## MgBeSi2As4 (I-4)
r2SCAN results
lowest zone-center optical phonon frequency (negative if imaginary): 99.37 cm⁻¹
mean coefficient of linear thermal expansion at T = 300 K: 5.137 10⁻⁶/K
Grüneisen γ(300 K): 0.679
heat capacity Cp at 300 K: 172.08 J/(mol K)
entropy S at T = 298.15 K: 202.56 J/(mol K)

## AuFeF₆ (R-3, rhombohedral)
r2SCAN+U results
vibrational entropy S_vib at T = 50 K: 17.6 J/(mol K)
vibrational entropy S_vib at T = 100 K: 59.2 J/(mol K)
vibrational entropy S_vib at T = 200 K: 140.8 J/(mol K)
vibrational entropy S_vib at T = 298 K: 204.0 J/(mol K)
vibrational entropy S_vib at T = 600 K: 332.0 J/(mol K)
vibrational entropy S_vib at T = 1000 K: 431.2 J/(mol K)

## Sc4S3 (Cmmm)
r2SCAN results
E_above_hull: 10 meV/atom
E_coh per atom: 5.38 eV per atom
electronic density of states at the Fermi level N(EF): 0.47 per eV per atom
bare electronic specific heat coefficient γ: 7.77 mJ/(mol K²)
D_calc: 3.42 g cm⁻³

## Ag₂Mg₇Sr₃ (R-3m, rhombohedral)
r2SCAN results
E_above_hull: 28 meV/atom
E_coh per atom: 2.06 eV per atom
electronic density of states at the Fermi level N(EF): 0.65 per eV per atom
bare electronic specific heat coefficient γ: 18.4 mJ/(mol K²)
D_calc: 3.22 g cm⁻³

## SrGe₂B₂O₈ (Pnma, orthorhombic)
r2SCAN results
vibrational entropy S_vib at T = 50 K: 13 J/(mol K)
vibrational entropy S_vib at T = 100 K: 49 J/(mol K)
vibrational entropy S_vib at T = 200 K: 130 J/(mol K)
vibrational entropy S_vib at T = 298 K: 200 J/(mol K)
vibrational entropy S_vib at T = 600 K: 370 J/(mol K)
vibrational entropy S_vib at T = 1000 K: 521 J/(mol K)

## SnNiCe (P6₃/mmc, hexagonal)
r2SCAN results
E_above_hull: 80 meV/atom
E_coh per atom: 4.53 eV per atom
electronic density of states at the Fermi level N(EF): 1.12 per eV per atom
bare electronic specific heat coefficient γ: 7.95 mJ/(mol K²)
D_calc: 7.80 g cm⁻³
ΔHf (incl. SOC): -0.575 eV per atom
experiment: SnNiCe (Pnma): Sommerfeld coefficient 57 mJ/(mol K²) (single crystal, zero field, C/T extrapolated linearly to 0 K from 0.3-0.8 K, pseudogap state, specific heat)

## VSe₂ (R3m, rhombohedral), pressure: 0.5 GPa
PBEsol+DMFT results
Sommerfeld coefficient γ: 14.268 mJ/(mol K²)

## Al₂CaAs₂O₇ (R32, rhombohedral)
r2SCAN results
heat capacity at 50 K and constant volume: 36 J/(mol K)
heat capacity at 100 K and constant volume: 92 J/(mol K)
heat capacity at 200 K and constant volume: 168 J/(mol K)
heat capacity at 298 K and constant volume: 215 J/(mol K)
heat capacity at 600 K and constant volume: 270 J/(mol K)
heat capacity at 1000 K and constant volume: 288 J/(mol K)

## YAgSi (Pnma)
r2SCAN results
E_above_hull: 16 meV/atom
E_coh per atom: 4.51 eV per atom
electronic density of states at the Fermi level N(EF): 0.12 per eV per atom
bare electronic specific heat coefficient γ: 0.84 mJ/(mol K²)
D_calc: 6.21 g cm⁻³

## D1a Ni₄W
PET-OMAD-S (machine-learned potential) results
mean coefficient of linear thermal expansion at T = 300 K: 9.416 10⁻⁶/K
Grüneisen γ(300 K): 1.992
heat capacity Cp at 300 K: 117.60 J/(mol K)
entropy S at T = 298.15 K: 144.55 J/(mol K)
experiment: heat capacity 29 cal/(mol K) (298 K)

## ZnK₃H₅ (I4/mcm, tetragonal)
r2SCAN results
vibrational entropy S_vib at T = 50 K: 27.9 J/(mol K)
vibrational entropy S_vib at T = 100 K: 78.3 J/(mol K)
vibrational entropy S_vib at T = 200 K: 151.2 J/(mol K)
vibrational entropy S_vib at T = 298 K: 206.1 J/(mol K)
vibrational entropy S_vib at T = 600 K: 324.9 J/(mol K)
vibrational entropy S_vib at T = 1000 K: 426.6 J/(mol K)

## Al₅RhNi₂ (P2, monoclinic)
PBEsol+DMFT results
Sommerfeld coefficient γ: 6.448 mJ/(mol K²)

## WRuO₅ (Amm2, orthorhombic), (100) biaxial strain, ε = +1.5%
PBEsol+DMFT results
Sommerfeld coefficient γ: 5.873 mJ/(mol K²)

## Ti₅N₄ (I4/m, tetragonal)
PBEsol+DMFT results
Sommerfeld coefficient γ: 14.562 mJ/(mol K²)

## Pd₃La₄Ge (Pmm2, orthorhombic)
r2SCAN results
E_above_hull: 26 meV/atom
E_coh per atom: 4.85 eV per atom
electronic density of states at the Fermi level N(EF): 0.68 per eV per atom
bare electronic specific heat coefficient γ: 12.80 mJ/(mol K²)
D_calc: 7.51 g cm⁻³

## Ti6FeRu5 (Immm)
r2SCAN results
E_above_hull: 9 meV/atom
E_coh per atom: 6.08 eV per atom
electronic density of states at the Fermi level N(EF): 0.22 per eV per atom
bare electronic specific heat coefficient γ: 6.4 mJ/(mol K²)
D_calc: 8.29 g cm⁻³